DFT results

formula; symmetry; theory; phonon cutoff energy [meV]
Sr10Si10O; No. 71; DFT-r2SCAN; 57
BaIr2GaAs; No. 107; DFT-r2SCAN; 31
L12 NbRu3; Pm-3m; DFT-r2SCAN; 26
Mg6Si2N; No. 225; DFT-r2SCAN; 68